DFT results

Q: What does GW (G0W0 from PBE) give for Al2AsSb (P-4m2) (+2% biaxial strain in the (001) plane)?
A: The computed band gap is 1.25 eV.